DFT results

* NiSn in Cmcm, No. 63: hybrid DFT (HSE06) cell volume V (8 atoms) 128.0 Å³, volume per atom 16.00 Å³
* tavorite vanadium fluorophosphate: r2SCAN+U volume of the conventional unit cell (Z = 4) 324.2 Å³
* CoO6Pd2 in P-31m, No. 162: r2SCAN+U+rVV10 unit-cell volume (Z = 1) 97.02 Å³
* NaLaMgWO6 in C2/m: DFT (r2SCAN) cell volume V (40 atoms) 480.4 Å³, volume per atom 12.01 Å³